Computed values

Calculations on CaTe2O5 (No. 60) with r2SCAN meta-GGA yield a phonon cutoff frequency of 814 1/cm, a mean phonon frequency of 322 1/cm, a TD derived from the average phonon frequency of 617 K, a width of the widest forbidden frequency range between phonon bands of 73 1/cm, a zero-point energy correction of 59.9 meV atom⁻¹ and an isochoric specific heat capacity (298 K) of 0.421 J/(g K).
Calculations on BaNi2(AsO4)2 (No. 148) with r2SCAN+U yield a phonon cutoff frequency of 906 1/cm, a mean phonon frequency of 376 1/cm, a TD derived from the average phonon frequency of 722 K, a width of the widest forbidden frequency range between phonon bands of 248 1/cm, a zero-point energy correction of 70.0 meV atom⁻¹ and an isochoric specific heat capacity (298 K) of 0.454 J/(g K).
Calculations on Na5Nd4Si4O16F (No. 82) with r2SCAN meta-GGA yield a phonon cutoff frequency of 1032 1/cm, an ωLO,max at Γ of 1031 1/cm, a mean phonon frequency of 376 1/cm, a TD derived from the average phonon frequency of 721 K, a width of the widest forbidden frequency range between phonon bands of 274 1/cm and a zero-point energy correction of 69.9 meV atom⁻¹.
Calculations on Tl2Ni(H2P2O7)2·2H2O (No. 2) with r2SCAN+U+rVV10 yield a phonon cutoff frequency of 3436 1/cm, an ωLO,max at Γ of 3436 1/cm, a mean phonon frequency of 766 1/cm, a TD derived from the average phonon frequency of 1469 K, a width of the widest forbidden frequency range between phonon bands of 855 1/cm and a zero-point energy correction of 142.4 meV atom⁻¹.
With r2SCAN meta-GGA, we obtain for Ba2RuO2Se2 (No. 12) a phonon cutoff frequency of 635 1/cm, a mean phonon frequency of 200 1/cm, a TD derived from the average phonon frequency of 383 K, a width of the widest forbidden frequency range between phonon bands of 116 1/cm, a zero-point energy correction of 37.2 meV atom⁻¹ and an isochoric specific heat capacity (298 K) of 0.279 J/(g K).
With r2SCAN+U, we obtain for NaSrCrF6 (No. 14) a phonon cutoff frequency of 624 1/cm, a mean phonon frequency of 265 1/cm, a TD derived from the average phonon frequency of 508 K, a width of the widest forbidden frequency range between phonon bands of 84 1/cm, a zero-point energy correction of 49.3 meV atom⁻¹ and an isochoric specific heat capacity (298 K) of 0.690 J/(g K).
Calculations on CuAu-ordered CuInTe2 with r2SCAN+rVV10 yield a phonon cutoff frequency of 196 1/cm, an ωLO,max at Γ of 192 1/cm, a mean phonon frequency of 117 1/cm, a TD derived from the average phonon frequency of 225 K, a width of the widest forbidden frequency range between phonon bands of 0 1/cm and a zero-point energy correction of 21.8 meV atom⁻¹. Measurements on CuInTe2 (chalcopyrite, I-42d) find a Debye temperature of 195 K (calorimetric, 0 K value, low-temperature specific heat).
Calculations on C8H8Cl2N4Zn (No. 68) with r2SCAN+rVV10 yield a phonon cutoff frequency of 3206 1/cm, a mean phonon frequency of 1028 1/cm, a TD derived from the average phonon frequency of 1972 K, a width of the widest forbidden frequency range between phonon bands of 1556 1/cm, a zero-point energy correction of 191.1 meV atom⁻¹ and an isochoric specific heat capacity (298 K) of 0.814 J/(g K).
Calculations on HfNH (No. 216) with r2SCAN meta-GGA yield a phonon cutoff frequency of 1281 1/cm, an ωLO,max at Γ of 1281 1/cm, a mean phonon frequency of 617 1/cm, a TD derived from the average phonon frequency of 1183 K, a width of the widest forbidden frequency range between phonon bands of 480 1/cm and a zero-point energy correction of 114.7 meV atom⁻¹.
With r2SCAN+rVV10, we obtain for Sr2NI (No. 166) a phonon cutoff frequency of 422 1/cm, an ωLO,max at Γ of 422 1/cm, a mean phonon frequency of 158 1/cm, a TD derived from the average phonon frequency of 304 K, a width of the widest forbidden frequency range between phonon bands of 36 1/cm and a zero-point energy correction of 29.5 meV atom⁻¹.
With r2SCAN+rVV10, we obtain for BiOF (No. 62) a phonon cutoff frequency of 562 1/cm, an ωLO,max at Γ of 562 1/cm, a mean phonon frequency of 231 1/cm, a TD derived from the average phonon frequency of 444 K, a width of the widest forbidden frequency range between phonon bands of 0 1/cm and a zero-point energy correction of 43.0 meV atom⁻¹.
Calculations on SrMg2F6 (No. 162) with r2SCAN meta-GGA yield a phonon cutoff frequency of 579 1/cm, an ωLO,max at Γ of 579 1/cm, a mean phonon frequency of 287 1/cm, a TD derived from the average phonon frequency of 550 K, a width of the widest forbidden frequency range between phonon bands of 0 1/cm and a zero-point energy correction of 53.3 meV atom⁻¹.
Calculations on GaAlSb2 (No. 115) with r2SCAN+rVV10 yield a phonon cutoff frequency of 340 1/cm, an ωLO,max at Γ of 340 1/cm, a mean phonon frequency of 174 1/cm, a TD derived from the average phonon frequency of 333 K, a width of the widest forbidden frequency range between phonon bands of 70 1/cm and a zero-point energy correction of 32.3 meV atom⁻¹.
Calculations on rhombohedral CrI3 with r2SCAN+U+rVV10 yield a phonon cutoff frequency of 256 1/cm, an ωLO,max at Γ of 254 1/cm, a mean phonon frequency of 119 1/cm, a TD derived from the average phonon frequency of 228 K, a width of the widest forbidden frequency range between phonon bands of 82 1/cm and a zero-point energy correction of 22.1 meV atom⁻¹.
With r2SCAN meta-GGA, we obtain for La2O2(SeO4) (No. 15) a phonon cutoff frequency of 916 1/cm, an ωLO,max at Γ of 915 1/cm, a mean phonon frequency of 343 1/cm, a TD derived from the average phonon frequency of 657 K, a width of the widest forbidden frequency range between phonon bands of 316 1/cm and a zero-point energy correction of 63.7 meV atom⁻¹.
With r2SCAN meta-GGA, we obtain for Cs2RuO4 (No. 62) a phonon cutoff frequency of 847 1/cm, an ωLO,max at Γ of 847 1/cm, a mean phonon frequency of 250 1/cm, a TD derived from the average phonon frequency of 479 K, a width of the widest forbidden frequency range between phonon bands of 486 1/cm and a zero-point energy correction of 46.5 meV atom⁻¹.
Calculations on Zn2VN3 (No. 36) with r2SCAN meta-GGA yield a phonon cutoff frequency of 872 1/cm, an ωLO,max at Γ of 872 1/cm, a mean phonon frequency of 386 1/cm, a TD derived from the average phonon frequency of 740 K, a width of the widest forbidden frequency range between phonon bands of 59 1/cm and a zero-point energy correction of 71.8 meV atom⁻¹.
With r2SCAN meta-GGA, we obtain for Sr2YAg5S6 (No. 12) a phonon cutoff frequency of 341 1/cm, an ωLO,max at Γ of 341 1/cm, a mean phonon frequency of 146 1/cm, a TD derived from the average phonon frequency of 279 K, a width of the widest forbidden frequency range between phonon bands of 16 1/cm and a zero-point energy correction of 27.1 meV atom⁻¹.
Calculations on Ta3Cr3N (No. 227) with r2SCAN meta-GGA yield a phonon cutoff frequency of 597 1/cm, a mean phonon frequency of 246 1/cm, a TD derived from the average phonon frequency of 471 K, a width of the widest forbidden frequency range between phonon bands of 189 1/cm, a zero-point energy correction of 45.7 meV atom⁻¹ and an isochoric specific heat capacity (298 K) of 0.213 J/(g K).
With r2SCAN+U, we obtain for CoPtO2 (R-3m) (remark: may be too low, without LO-TO splitting) a phonon cutoff frequency of 771 1/cm.
Calculations on Cu3Mo2O9 (No. 62) with r2SCAN meta-GGA yield a phonon cutoff frequency of 998 1/cm, an ωLO,max at Γ of 998 1/cm, a mean phonon frequency of 362 1/cm, a TD derived from the average phonon frequency of 694 K, a width of the widest forbidden frequency range between phonon bands of 90 1/cm and a zero-point energy correction of 67.3 meV atom⁻¹.
With r2SCAN meta-GGA, we obtain for Bi3InO6 (No. 148) a phonon cutoff frequency of 632 1/cm, a mean phonon frequency of 252 1/cm, a TD derived from the average phonon frequency of 484 K, a width of the widest forbidden frequency range between phonon bands of 0 1/cm, a zero-point energy correction of 46.9 meV atom⁻¹ and an isochoric specific heat capacity (298 K) of 0.255 J/(g K).
Calculations on Ba2CoSbO6 (I4/mmm) with r2SCAN+U yield a phonon cutoff frequency of 710 1/cm, a mean phonon frequency of 296 1/cm, a TD derived from the average phonon frequency of 567 K, a width of the widest forbidden frequency range between phonon bands of 59 1/cm, a zero-point energy correction of 55.0 meV atom⁻¹ and an isochoric specific heat capacity (298 K) of 0.373 J/(g K).
With r2SCAN+rVV10, we obtain for Cs2UO2Cl4 (No. 12) a phonon cutoff frequency of 938 1/cm, an ωLO,max at Γ of 938 1/cm, a mean phonon frequency of 183 1/cm, a TD derived from the average phonon frequency of 350 K, a width of the widest forbidden frequency range between phonon bands of 532 1/cm and a zero-point energy correction of 34.0 meV atom⁻¹.
Calculations on BeCdSn2As4 (No. 121) with r2SCAN+rVV10 yield a phonon cutoff frequency of 508 1/cm, an ωLO,max at Γ of 498 1/cm, a mean phonon frequency of 191 1/cm, a TD derived from the average phonon frequency of 365 K, a width of the widest forbidden frequency range between phonon bands of 202 1/cm and a zero-point energy correction of 35.4 meV atom⁻¹.
Calculations on C16 Zr2Ni (I4/mcm) with r2SCAN meta-GGA yield a phonon cutoff frequency of 207 1/cm, a mean phonon frequency of 143 1/cm, a TD derived from the average phonon frequency of 275 K, a width of the widest forbidden frequency range between phonon bands of 0 1/cm, a zero-point energy correction of 26.6 meV atom⁻¹ and an isochoric specific heat capacity (298 K) of 0.297 J/(g K). When it is measured, the Debye temperature is 216 K (CuAl2 type).